First-principles data

Task: estimate the r2SCAN result for a neutral missing N atom in Hf3 N8 Nb3 Zr2 (Cmme, no. 67) (nitrogen-rich environment).
Answer: formation energy E_f 0.8 eV